At the r²SCAN+D3(BJ) level, a 2D sheet of monoclinic SnPtSSe3 in Cm (number of layers: 2) shows a cleavage energy of 0.36 J m-2.

At the r²SCAN+D3(BJ) level, a 2D sheet of trigonal Zr2TiSe6 in P-31m (1-layer-thick film) shows a cleavage energy of 0.37 J m-2.